r²SCAN gives SmPd2Ga [Pnma] (remark: 4f moments left out) a total spin moment of 0.00 μB per formula unit.
PBE gives Ni2PBr [R3m] a total spin moment of 0.44 μB per formula unit.
r²SCAN+rVV10 predicts that monoclinic H1 O3 P1 Sn1 [Cc] has a total spin moment of 0.00 μB per formula unit.
r²SCAN+rVV10 predicts that Cu2CdSnSeS3 [Cm] has a total spin moment of 0.00 μB per formula unit.
PBEsol gives rhombohedral La2 Ni1 O6 V1 [R-3] (remark: not the ground state) a total spin moment of 2.39 μB per formula unit.
r²SCAN predicts that tetragonal Ge1 W3 [P4/nmm] has a total spin moment of 0.00 μB per formula unit.
r²SCAN+rVV10 gives cubic Co1 P1 S1 [P213] a total spin moment of 0.00 μB per formula unit.
r²SCAN predicts that trigonal In1 Nb3 V8 [P3m1] has a total spin moment of 0.00 μB per formula unit.